At the PET-OMat-S (machine-learned potential) level, HgZnSe2 in P3m1, No. 156 shows a unit cell volume of 108.4 Å³ and a number of atoms in the cell of 4.
At the DFT-r2SCAN level, CdTaNbO6 in P3, No. 143 shows a unit cell volume of 114.8 Å³ and a number of atoms in the cell of 9.
According to DFT-PBEsol, HgScAlSe2Te2 in C2, No. 5 has a unit cell volume (14 atoms) of 419.2 Å³.
At the PBE+D3(BJ) level, MgSnO2 in P4mm, No. 99 shows a unit cell volume (4 atoms) of 68.38 Å³.
At the DFT (LDA) level, Sc2InAlN4 in Cmmm, No. 65 shows a unit cell volume (16 atoms) of 170.0 Å³.
According to DFT-r2SCAN, Y2FeTiO6 in P21/c has a unit cell volume (Z = 2) of 227.8 Å³.
According to PET-MAD-S 1.6 (machine-learned potential), Sc in R-3m has a unit cell volume (hexagonal axes, 9 atoms) of 227.6 Å³.
According to GAM, Sc5Ga4 in C2/m, No. 12 has a unit cell volume (Z = 2) of 355.8 Å³.
According to DFT-PBE, Fe4Te3S5 in R3, No. 146 has a unit cell volume (hexagonal axes) of 573.5 Å³ and a number of formula units Z of 3.
According to DFT-r2SCAN, LiCo2Rh in P3m1, No. 156 has a unit cell volume (4 atoms) of 49.12 Å³.
According to DFT-r2SCAN, La2Al2Se3S in Pm, No. 6 has a unit cell volume (8 atoms) of 190.5 Å³ and a volume per atom of 23.81 Å³.
At the DFT-HSE06 level, In2Al6AsPSb6 in Cm, No. 8 shows a unit cell volume of 915.6 Å³ and a number of formula units Z of 2.